First-principles data

CoMnO₂ (space group Pna2₁); r2SCAN+U+rVV10; total magnetic moment 2.0 μB/formula unit
MgMn4N5 (space group P1); DFT-r2SCAN (remark: the magnetic order is undecided); total spin moment per formula unit 5.0 μB
NiPdP (space group P6̄2m); DFT-r2SCAN; net moment per formula unit 0.00 μB
Ni₂Cu₃Pt₃Al₂ (space group Pm); DFT-PBEsol (remark: another spin order may be lower); magnetic moment per formula unit 0.7 μB
KLaF₄ (potassium lanthanum fluoride) (space group P4/mmm); r2SCANh; net magnetic moment 0.00 μB/formula unit
TaMnRu₂ (space group Fm3̄m); DFT-r2SCAN; total spin moment 0.00 μB/formula unit
La₃Rh₃As₄ (space group I4̄3d); DFT-r2SCAN; total spin moment per formula unit 0.00 μB
Bi₃NF₆ (space group Pbcm); r2SCAN+rVV10; total spin moment 0.00 μB per formula unit
CrSBr (space group Pmmn); rVV10; magnetic moment per formula unit 3.0 μB
Ge₂SeS (space group Pm); r2SCAN+rVV10; magnetic moment per formula unit 0.00 μB
Fe₂Ni (space group Immm); DFT-PBEsol; total magnetic moment 5.72 μB/formula unit
Ca3Th2Ti2N6 (space group I4/mmm); DFT-r2SCAN; net magnetic moment 0.00 μB/formula unit